* orthorhombic AsRhTi (Pnma): PBE volume of the unit cell 182.4 Å³, number of atoms in the cell 12
* monoclinic AlAs6Ga2In3 (Cm): PET-OMAD-S (machine-learned potential) unit-cell volume 610.4 Å³, number of formula units Z 2
* RuNi3Cu2 (P3m1): PBEsol cell volume (6 atoms) 68.03 Å³
* Ti2CSn MAX phase (P63/mmc): r2SCAN unit cell volume (Z = 2) 119.1 Å³, volume per atom 14.88 Å³
* monoclinic MnO10V4 (C2): r²SCANh unit cell volume 602.4 Å³, number of atoms in the cell 60
* trigonal In2SSnTe2 (P3m1): r2SCAN conventional cell volume (6 atoms) 173.0 Å³
* orthorhombic Ga4P3Sb (Amm2): GFN1-xTB (tight binding) volume of the unit cell (16 atoms) 382.8 Å³
* orthorhombic F4O3Ta2 (Cmcm): HSE06 unit cell volume (36 atoms) 534.6 Å³, volume per atom 14.85 Å³
* trigonal Cd2HgTe6Zn3 (P3m1): vdW-DF-C09 unit cell volume (12 atoms) 370.3 Å³
* VS (I41md): PBEsol volume of the conventional unit cell (Z = 4) 102.9 Å³
* trigonal C3Pd2Ta4 (P-3m1): r2SCAN unit cell volume (Z = 1) 117.5 Å³
* 1T-CNb2S2: vdW-DF3-opt2 cell volume V (5 atoms) 79.25 Å³, volume per atom 15.85 Å³
* monoclinic HgS8 (C2): r²SCAN+rVV10 cell volume V (18 atoms) 422.5 Å³
* Heusler GaNbNi2 (Fm-3m): PBEsol unit-cell volume (16 atoms) 206.1 Å³, volume per atom 12.88 Å³
* tetragonal C2Cr3Mn3Zn2 (P-4m2): PBE volume of the conventional unit cell 116.2 Å³, number of formula units Z 1, volume per atom 11.62 Å³
* MgCdSi2SbP3 (P1): PBEsol cell volume V 181.6 Å³, number of formula units Z 1, volume per atom 22.71 Å³